Calculated properties

* SmNi₂Si₂ in No. 139: r²SCAN interband ε2 (0.5 eV) 57, interband ε2 (0.75 eV) 36, interband ε2 (1 eV) 19, interband ε2 (1.25 eV) 14, interband ε2 (1.5 eV) 12, interband ε2 (2 eV) 9.1
* Ba<sub>2</sub>ZrVS<sub>6</sub> in #225: r²SCAN interband ε2 (3 eV) 8.7, interband ε2 (5 eV) 4.9